We ran r2SCAN on Cu2O(SeO4) [C2/m] and found that its total spin moment is 0.00 μB/formula unit.
When Hg2TeSe [P-4m2] is calculated with r2SCAN+rVV10, the total spin moment is 0.00 μB/formula unit.
We ran r2SCAN on KNb4O5F [P4/mmm] and found that its total spin moment is 0.00 μB/formula unit.
When W2Co8NiGa [P3m1] is calculated with r2SCAN (remark: another spin order may be lower), the total spin moment is 12.55 μB/formula unit.
We ran r2SCANh on NaBe7Ge7PN16 [P1] and found that its total spin moment is 0.00 μB/formula unit.
When NaCoF3 [Cmcm] is calculated with r2SCAN+rVV10 (remark: other calculations of this phase find no net moment), the total spin moment is 3.0 μB/formula unit.
When Mg3BrCl5 [P63cm] is calculated with r2SCAN+rVV10, the total spin moment is 0.00 μB/formula unit.
We ran r2SCAN+rVV10 on In2GeSe2 [R3m] and found that its total spin moment is 0.00 μB/formula unit.
When BaSr3Bi2O [I4mm] is calculated with r2SCAN, the total spin moment is 0.00 μB/formula unit.
We ran r2SCAN on Cr2MnNi9 [P4/mmm] and found that its total spin moment is 12.66 μB/formula unit.
We ran HSE06 on LaSc(BO3)2 [R-3] and found that its total spin moment is 0.00 μB/formula unit.
We ran HSE06 on nordenskiöldine (CaSn(BO3)2) and found that its total spin moment is 0.00 μB/formula unit.
We ran r2SCAN+rVV10 on Sc2S3 [Pbcn] and found that its total spin moment is 0.00 μB/formula unit.
When RuNi8 [I4/mmm] is calculated with r2SCAN, the total spin moment is 7.72 μB/formula unit.
We ran PBE on Ni3Ag [Fm-3m] (remark: another spin order may be lower) and found that its total spin moment is 1.47 μB/formula unit.
When LaNiAlGe2 [I4mm] is calculated with r2SCAN, the total spin moment is 0.00 μB/formula unit.
We ran rVV10 on Fe2CoPd [P4/mmm] (remark: another spin order may be lower) and found that its total spin moment is 7.41 μB/formula unit.
We ran HSE06 on SrY2O4 [Pnma] and found that its total spin moment is 0.00 μB/formula unit.
We ran r2SCAN+U on Ag3CoBr2Cl6 [P-1] and found that its total spin moment is 3.79 μB/formula unit.
We ran r2SCAN+SOC on Ca2RhO4 [I4/mmm] and found that its total spin moment is 1.01 μB/formula unit.
We ran r2SCAN on InCrS2 [P2/c] and found that its total spin moment is 0.00 μB/formula unit.
When Na2TlOsBr8 [P2/m] is calculated with r2SCAN+rVV10, the total spin moment is 0.00 μB/formula unit.
We ran r2SCAN on NaAgCuF6 [C2/c] and found that its total spin moment is 1.00 μB/formula unit.
We ran r2SCAN on YNbO4 [P2/c] and found that its total spin moment is 0.00 μB/formula unit.